crystal	symmetry	system	theory	remark	result
P6/mmm lithium nitride (10-10)/F-43m zinc sulfide (110) heterojunction	-	-	r2SCAN+rVV10 with HSE06 band edges	-	VBO (Li3N − ZnS) 2.43 eV; CBO (Li3N − ZnS) 1.03 eV
Ti2TaNi9	P4/mmm	-	DFT-r2SCAN	-	optical reflectivity R at 450 nm 68 %; optical reflectivity R at 550 nm 61 %; optical reflectivity R at 633 nm 68 %; optical reflectivity R at 650 nm 67 %
Pt7Pd	Fm-3m	-	DFT-PBEsol	-	cell volume per atom 15 Å3/atom
YNiNbO5	P21/c	-	r2SCAN+U	-	cell volume per atom 12 Å3/atom
HfZrMo	I4mm	-	DFT-r2SCAN	-	local magnetic moment on Hf 0.18 Bohr magnetons; local magnetic moment on Zr 0.21 Bohr magnetons; local magnetic moment on Mo -0.07 Bohr magnetons
B2 NiAl	Pm-3m	dilute Rh solute	DFT-r2SCAN	it replaces Ni	enthalpy of dissolution per solute atom at saturation 0.25 eV; volume change ΔV 3.8 Å³ per solute atom
ZrGe2	Fddd	-	DFT-r2SCAN	-	shear modulus 88 GPa; modulus of elasticity 212 GPa
MnOs2O8	P-1	-	DFT-HSE06	-	theoretical direct band gap 1.11 eV
Sr3Mg2Sn9	Immm	-	DFT-r2SCAN	-	absorptive part of the interband relative permittivity at 0.5 eV 85; absorptive part of the interband relative permittivity at 0.75 eV 53; absorptive part of the interband relative permittivity at 1 eV 41; absorptive part of the interband relative permittivity at 1.25 eV 39; absorptive part of the interband relative permittivity at 1.5 eV 28; absorptive part of the interband relative permittivity at 2 eV 21
hexagonal CrSi2	-	hydrogen interstitial	DFT-HSE06	-	donor level (+/0) above Ev 0.88 eV; donor level (+/0) below Ec 0.49 eV
GeS2	P42/nmc	-	r2SCAN + spin-orbit coupling	-	intrinsic Saa(900 K) -369 μV/K; Seebeck coefficient along c at zero doping and T = 900 K -903 μV/K
ZrAl3-type MnPd3	-	under biaxial strain of +2% in the (100) plane, other dimensions fixed	CHGNet 0.3.0 (machine-learned potential)	-	strain energy Es 10.32 meV atom⁻¹; mean in-plane stress (negative in compression) 5.283 GPa
Ba2FeO4	P21/c	-	DFT-HSE06	-	theoretical direct band gap 2.48 eV
a-Te-S-Ge (34 at.% S and 16 at.% Ge, balance Te)	-	-	r2SCAN+rVV10	a learned potential made the glass; the alloy has partly unmixed	dens. 4.44 g/cm^3
Sc6Ir5Cu	Immm	-	DFT-r2SCAN	-	elastic constant C11 268 GPa; elastic constant C12 115 GPa; elastic constant C13 104 GPa; elastic constant C22 263 GPa; elastic constant C23 113 GPa; elastic constant C33 269 GPa
TaSi2	Fddd	-	DFT-r2SCAN	-	majority-minus-minority spin polarisation of the current 0.00 %; minimum directional plasma frequency 3.18 eV; maximum plasma frequency over all directions 4.75 eV; ρλ figure of merit 20.9 10⁻¹⁶ Ω m²; minimum ρλ over the transport axes 16.1 10⁻¹⁶ Ω m²; highest ρλ among the transport axes 29.1 10⁻¹⁶ Ω m²
C6H14Cl5MoN2O2	P-1	-	r2SCAN+rVV10	-	N 2p electron count per atom (filled states) 2.7; occupied N 2p band centre relative to the VBM -5.86 eV; H 1s electron count per atom (filled states) 0.6; occupied H 1s band centre relative to the VBM -6.10 eV; Mo 4d electron count per atom (filled states) 3.8; occupied Mo 4d band centre relative to the VBM -4.12 eV
C14H16N10O8S2	P-1	-	r2SCAN+rVV10	-	cell volume per atom 10 Å3/atom
HfGeVN4	P4122	-	DFT-r2SCAN	-	net magnetization 0.0 Bohr magnetons per atom
Ba2Rh2SnSi	P4mm	-	r2SCAN+rVV10	-	ρλ product along the least favorable axis 80.9 ×10⁻¹⁶ Ω m²; current spin polarisation P -17 %
R-3m SrZrN2 (10-14)/P42/mnm tin dioxide (100) heterojunction	-	-	r2SCAN+rVV10 with HSE06 band edges	-	VBO (SrZrN2 − SnO2) 2.71 eV; CBO (SrZrN2 − SnO2) 1.00 eV
In2Ga3P2Sb3	R3m	-	DFT-PBEsol	-	C44 25.83 GPa; Poisson's ratio (Voigt–Reuss–Hill average) 0.280; calculated Vickers hardness (empirical relation) 4.274 GPa; longitudinal sound speed in the polycrystalline material 4.197 km/s; transverse wave speed cT in a polycrystalline solid 2.318 km/s; Debye temperature ΘD from the average sound velocity 255.4 K
Mg7Ga5	C2/m	-	DFT-r2SCAN	-	average QTAIM charge of Mg 1.18 e; average QTAIM charge of Ga -1.65 e
NaGa2I3	I4/mmm	-	r2SCAN+rVV10	-	theoretical energy band gap 1.9 eV